Simulation summary

Formula	Space group	Functional	Remark	Mean electron effective mass [electron masses]	measured
In$_{2}$Al$_{2}$PSb$_{3}$	Pmm2	DFT (r2SCAN)	doubtful	0.15	-
fluorite cadmium(II) fluoride	Fm-3m	DFT (r2SCAN)	-	0.41	electron mass 0.4 m_e
Dy3CuSnS7	P63	DFT (r2SCAN)	-	0.75	-
Hf$_{2}$PtSe$_{6}$	R-3	r2SCAN+D3(BJ)	-	0.66	-
Tl$_{3}$Sm$_{2}$TbS$_{6}$	C2/m	r2SCAN+rVV10	-	0.88	-
CrMoO$_{4}$	Cmmm	r2SCAN+U	-	0.61	-
magnesium indium selenide	P-42m	r2SCAN+rVV10	-	0.18	-
KZn4As2P	P4/mmm	DFT (r2SCAN)	-	0.25	-